DFT results

[r2SCAN+D4] K3OI (Pm-3m): cell volume = 146.9 Å³, number of formula units Z = 1
[WC] W6CoCu (Pm-3, cubic): unit cell volume (Z = 1) = 117.7 Å³
[r2SCAN meta-GGA] GdFe2Si2 (I4/mmm, tetragonal) (remark: doubtful): cell volume V = 150.8 Å³, number of atoms in the cell = 10
[GGA-PBEsol] Au2InGaTe4 (I-42m): unit cell volume = 497.5 Å³, number of atoms in the cell = 16
[r2SCAN+rVV10] LiFeSe2 (R3m): conventional cell volume (hexagonal axes) = 272.3 Å³, number of atoms in the cell = 12
[r2SCAN meta-GGA] Rb2NaVO4 (P21/m, monoclinic): volume of the conventional unit cell (Z = 2) = 281.3 Å³
[r2SCAN meta-GGA] Sr3BiO6 (R-3, rhombohedral): unit cell volume (hexagonal axes, Z = 6) = 1049 Å³
[r2SCAN+U] NiThO3 (Pnma, orthorhombic): cell volume (20 atoms) = 243.0 Å³
[r2SCAN meta-GGA] TiMo4Mn3 (R-3m): unit cell volume (hexagonal axes) = 349.0 Å³, number of formula units Z = 3, volume per atom = 14.54 Å³
[DFT-LDA] SnGe (P-3m1, trigonal): conventional cell volume = 110.9 Å³, number of atoms in the cell = 4, volume per atom = 27.72 Å³
[AM05] TaNbW12 (Cmmm): volume of the unit cell = 440.1 Å³, number of formula units Z = 2, volume per atom = 15.72 Å³
[r2SCAN meta-GGA] Ag2SnSe3 (Cmc21, orthorhombic): volume of the unit cell (Z = 4) = 669.4 Å³, volume per atom = 27.89 Å³
[GGA-PBEsol] LaYTa2O8 (C2, monoclinic): cell volume (Z = 2) = 307.4 Å³, volume per atom = 12.81 Å³
[r2SCAN meta-GGA] ZnAs2N4 (Fd-3m): conventional cell volume = 568.4 Å³, number of formula units Z = 8
[GGA-PBEsol] full-Heusler NbFe2Al (Fm-3m): cell volume V (Z = 4) = 199.8 Å³
[r2SCAN+rVV10] C10H13BrO4S (P-1, triclinic): conventional cell volume = 558.0 Å³, number of atoms in the cell = 58
[vdW-DF3-opt2] corundum-type In2O3: unit cell volume (hexagonal axes) = 389.6 Å³, number of formula units Z = 6
[DFT-LDA] GeO2 (I41/amd, tetragonal): volume of the unit cell = 121.5 Å³, number of formula units Z = 4, volume per atom = 10.12 Å³
[PET-MAD-S 1.6 (machine-learned potential)] TiNbGe2Si2 (F222, orthorhombic): cell volume V = 362.8 Å³, number of formula units Z = 4, volume per atom = 15.11 Å³
[PET-OMat-S (machine-learned potential)] Mg3ZnSTe3 (R3m, rhombohedral): volume of the unit cell (hexagonal axes) = 724.7 Å³, number of formula units Z = 3
[EAM (force field)] CoAgAl6 (P-6m2, hexagonal): conventional cell volume = 142.2 Å³, number of formula units Z = 1
[r2SCAN+rVV10] WSnSe4 (P3m1, trigonal): volume of the unit cell = 141.9 Å³, number of atoms in the cell = 6
[r2SCAN meta-GGA] Ba4Ag4ZnCoO4Se4 (Cmmm, orthorhombic): unit cell volume (Z = 2) = 720.7 Å³
[GGA-PBEsol] zincblende SnTe: unit cell volume (8 atoms) = 355.7 Å³, volume per atom = 44.46 Å³